DFT results

[PBEsol on HSE06 bands + SOC] chalcopyrite Ga2PAs: spherically averaged electron mobility μn (300 K) = 833.3 cm² V⁻¹ s⁻¹, in-plane (basal) electron mobility at room temperature = 838.5 cm² V⁻¹ s⁻¹, μe along c at room temperature = 822.9 cm² V⁻¹ s⁻¹, isotropically averaged hole mobility (T = 300 K) = 337.0 cm² V⁻¹ s⁻¹, basal-plane hole mobility at room temperature = 330.7 cm² V⁻¹ s⁻¹, c-axis hole mobility at room temperature = 349.6 cm² V⁻¹ s⁻¹ [observed: GaP0.5As0.5 (alloy, F-43m): electron mobility 250 cm²/(V s) (single crystal, film, 1.5e+17 carriers per cm³, 300 K, epitaxial, n-type, Se, Te or Sn doped)]
[r2SCAN+rVV10] Hg7AuIn32Se24 (space group P1), (-211) surface (remark: perhaps lowered by a distortion): surface energy σ = 0.44 J m⁻²
[DFT (r2SCAN)] Sr2As6O11 (space group P1): largest electro-optic tensor element rij = 4.25 pm/V, maximum electro-optic figure of merit n³r = 28.0 pm/V, highest n³r normalized by the relative permittivity in the field direction = 2.87 pm/V
[DD-RSH-CAM with spin-orbit coupling] KAsO3 (space group P-1): calculated E_gap = 8.56 eV
[DFT (r2SCAN)] BiScOsO6 (space group P-31c): worst-axis resistivity scaling figure of merit ρ0 × λ = 44.2 ×10⁻¹⁶ Ω m², transport spin polarization = 100 %
[PET-OMat-S (machine-learned potential)] YSH (space group P-6m2): formation energy per atom = -1.57 eV atom⁻¹
[DFT (r2SCAN)] Ba4Bi3ZnO12 (space group Im-3m): bare conduction-electron plasma energy Ep = 2.63 eV, lowest plasmon energy ħω_pl = 1.13 eV, interband threshold energy Eib = 2.05 eV, extent of the optically clear region above the plasmon energy = 0.91 eV, solar-weighted absorptance of an optically thick sample = 78 %, luminous transmittance of a 10 nm thick film = 78 %
[r2SCAN+rVV10] UScPo3 (space group Cmcm): ħω_p = 0.71 eV, rms band velocity at the Fermi level = 2.63 ×10⁵ m/s, figure of merit ρ0λ = 272 ×10⁻¹⁶ Ω m², plasma frequency along the direction where it is lowest = 0.51 eV, maximum Drude plasma frequency = 0.99 eV, resistivity–mean free path product along the best axis = 147 ×10⁻¹⁶ Ω m²
[PBEsol+DMFT] RuCu3Al8 (space group Pm-3m): largest long-lived d-shell local moment in the paramagnetic state = 0.109 μ_B, max. d-shell μ_inst = 1.343 μ_B
[DFT (PBEsol)] Sn3Ge4C (space group P3m1), -1% [0001] uniaxial strain: density of states N(E) averaged over approximately EF ± 0.2 eV = 0.127 states/eV per atom, E_strain = 1.022 meV/atom, uniaxial stress (tension positive) = -1.390 GPa
[DFT (r2SCAN)] RbCO2N4 (space group C2/c): ε(0) = 6.5
[r2SCAN+rVV10] La4N2Te3 (space group Pnma), at 300 K: phonon frequency at 50% of cumulative κ_lat (grain size 100 nm) = 42 cm^-1, phonon frequency at 90% of cumulative κ_lat (grain size 100 nm) = 356 cm^-1
[DFT (r2SCAN)] LaNiSiN (space group P4/nmm), (100) surface, d_slab = 7.6 Å: surface energy σ = 1.60 J m⁻²
[r2SCAN+rVV10] CsCu2Sc3Te6 (space group C2/m): magnitude of the Cu quadrupole coupling constant = 6.60 MHz, highest ν_NQR(Cu) = 3.56 MHz
[DFT (LDA)] Ga4NAs3 (space group Cm), shear strain of +0.75% between the [010] and [100] directions: density of states N(E) averaged over approximately EF ± 0.2 eV = 0.052 states/eV per atom
[AM05] ZrCoNiSi2 (space group I-4m2): mean atomic volume = 13.2 Å³ per atom
[r2SCAN+rVV10] HfS3 (hafnium trisulfide) (space group Cmcm): energy above the ground-state hull = 8 meV/atom, E_coh per atom = 5.36 eV atom⁻¹, density = 5.47 g/cm3, SOC-corrected formation energy = -1.382 eV atom⁻¹ [observed: HfS3 (P21/m): density 5.7 g/cm³]
[r2SCAN + SOC] NaCl-type lanthanum bismuthide, electron transport (remark: The undoped crystal's own electrons and holes change the coefficient by 10 μV/K or more up to 10²⁰ per cm³ at 300 K, up to 10²¹ at 600 K and up to 10²¹ at 900 K, and the second set's often at heavier doping and lower temperature too. Those values hang on the overlap, and on giving electrons and holes the same relaxation time. r2SCAN can close a real gap. HSE06 gives these bands no gap): Seebeck coefficient α for a doping density of 1e+18/cm³ at room temperature = -11 μV/K, Seebeck coefficient α for a doping density of 1e+19/cm³ at room temperature = -11 μV/K, Seebeck coefficient α for a doping density of 1e+20/cm³ at room temperature = -12 μV/K, Seebeck coefficient α for a doping density of 1e+21/cm³ at room temperature = -17 μV/K
[r2SCAN+rVV10 shifted to the HSE06 gap] Ba2EuCl7 (space group P21/c): calculated onset energy in excess of the band gap Eg = 0.05 eV, lowest photon energy with direct absorption coefficient α_dir ≥ 10 μm⁻¹ = 2.01 eV, ideal PCE at 0.5 μm absorber thickness (direct transitions only) = 22.5 %
[OFR2] Ga2Sb2Se3Te3 (space group Imm2) (remark: doubtful: it includes the strain energy of another functional's geometry): formation energy per atom = -0.10 eV atom⁻¹
[DFT (r2SCAN)] Sc3IrZn2 (space group Cmmm): interband ε2 at 3 eV = 12, interband ε2 at 5 eV = 11
[DFT (r2SCAN)] Hf4N3 (space group I4/mmm), keeping the Nb4N3 lattice: density of states N(E) averaged over approximately EF ± 0.2 eV = 0.428 states/eV per atom
[DFT (PBEsol)] SnSi2Ge3 (space group P21), neutral Ge vacancy (next to 3 Si and 1 Sn), 24-site supercell: density of states N(E) averaged over approximately EF ± 0.4 eV = 0.258 states/eV per atom
[PET-MAD-S 1.6 (machine-learned potential)] InAl3P2Sb2 (space group Cmm2): bulk modulus B0 = 61 GPa